ZrGeSi2O8 [Pm] by rigid-ion Morse (force field) => unit cell volume 116.3 Å³, number of atoms in the cell 12, volume per atom 9.688 Å³
Mn5Si3O12 [Ia-3d] by r²SCAN+U => unit cell volume 1659 Å³, number of atoms in the cell 160
BiSb3Te6 [Cm] by PBE+D3(BJ) => unit cell volume (Z = 2) 626.9 Å³, volume per atom 31.34 Å³
Ba2NH [R-3m] by RPBE => unit cell volume (hexagonal axes) 306.8 Å³, number of atoms in the cell 12